When trigonal SiS2 (space group P3_221) is calculated with r2SCAN, the unit-cell volume is 195.1 Å³, the number of atoms in the cell is 9 and the volume per atom is 21.68 Å³.
We ran r2SCAN on pyrochlore Y2Os2O7 and found that its cell volume V is 1058 Å³, its number of atoms in the cell is 88 and its volume per atom is 12.02 Å³.
We ran LDA on rhombohedral Ge2BiInTe5 (space group R3m) and found that its volume of the conventional unit cell (hexagonal axes, Z = 3) is 779.9 Å³.
When trigonal Al5InP6 (space group P31m) is calculated with PBEsol, the unit cell volume is 254.1 Å³, the number of formula units Z is 1 and the volume per atom is 21.17 Å³.
When rhombohedral BaSr2Ga4O9 (space group R32) is calculated with MACE-MPA-0+D3(BJ) (machine-learned potential), the unit-cell volume (hexagonal axes) is 600.2 Å³ and the number of formula units Z is 3.
We ran r2SCAN on Ni2MnIn (space group Fm-3m) and found that its unit cell volume (Z = 4) is 219.6 Å³.
We ran PBE on cubic Pt2BeSi (space group Fm-3m) and found that its unit cell volume (16 atoms) is 210.0 Å³.
We ran r2SCAN+rVV10 on monoclinic NbAs2 (space group C2/m) and found that its cell volume is 216.6 Å³ and its number of formula units Z is 4.
We ran MACE-MPA-0 (machine-learned potential) on rhombohedral LaBiO2 (space group R-3m) and found that its unit cell volume (hexagonal axes) is 253.5 Å³ and its number of atoms in the cell is 12.
When beta-U2N3 is calculated with r2SCAN, the volume of the unit cell is 68.61 Å³ and the number of formula units Z is 1.
When rhombohedral Si4SO7 (space group R3) is calculated with PBEsol, the cell volume V (hexagonal axes) is 326.3 Å³ and the number of formula units Z is 3.
When monoclinic Co10FeCu (space group Cm) is calculated with PBEsol, the conventional cell volume (24 atoms) is 251.5 Å³ and the volume per atom is 10.48 Å³.